Computed values

PBE run on S3W (space group P4/nmm) finished: unit-cell volume (8 atoms) = 264.3 Å³, volume per atom = 33.04 Å³
r2SCAN run on MgZn3S3Se (space group Cm) finished: volume of the conventional unit cell (16 atoms) = 336.6 Å³
r2SCAN+rVV10 run on Br2GeLu2 (space group R-3m) finished: unit-cell volume (hexagonal axes) = 404.2 Å³, number of atoms in the cell = 15, volume per atom = 26.95 Å³
r2SCAN+D3(BJ)-ATM run on AsGaSe2Te (space group R3m) finished: unit cell volume (hexagonal axes) = 360.8 Å³, number of atoms in the cell = 15, volume per atom = 24.05 Å³
r2SCAN+rVV10 run on KAgF2 (space group Fd-3m) finished: volume of the unit cell = 1038 Å³, number of atoms in the cell = 64
r2SCAN run on Pd2Sb2Y (space group P4/nmm) finished: unit-cell volume = 220.7 Å³, number of atoms in the cell = 10
LDA run on cubic Laves phase Al2La (space group Fd-3m) finished: volume of the unit cell (24 atoms) = 511.6 Å³
r2SCAN+rVV10 run on C14H12N2O2 (space group Pc) finished: unit cell volume (Z = 2) = 561.0 Å³, volume per atom = 9.350 Å³
HSE06+D3 run on As2BaLi4 (space group R-3m) finished: unit cell volume (hexagonal axes, Z = 3) = 396.1 Å³
HSE06 run on Au2CaSiTe4 (space group I-42m) finished: cell volume V = 517.2 Å³, number of formula units Z = 2
r2SCAN run on Zn2CdHgTe2Se2 (space group C2) finished: volume of the unit cell = 459.3 Å³, number of atoms in the cell = 16
r2SCAN run on P6PdRu (space group C2/m) finished: unit cell volume (Z = 4) = 526.7 Å³
PBEsol run on Zr4TaNbMo2N8 (space group Fmm2) finished: unit cell volume (64 atoms) = 695.5 Å³
r2SCAN+U+rVV10 run on I5VY (space group P-1) finished: conventional cell volume (Z = 2) = 529.9 Å³, volume per atom = 37.85 Å³
r2SCAN+rVV10 run on Bi3Ca3Rh (space group Pmn2_1) finished: unit cell volume (70 atoms) = 1985 Å³
r2SCAN+D3(BJ) run on AsBiSe (space group C2/m) finished: unit cell volume = 329.6 Å³, number of atoms in the cell = 12